Calculated properties

Sc₅W₂C₇ in Cmmm, #65 | PBEsol with the coupling to phonons | linear specific heat coefficient: 9.87 mJ/(mol K²)
ZrNb₁₃N in P4/mmm, #123 | PBEsol with the coupling to phonons | linear specific heat coefficient: 98.31 mJ/(mol K²)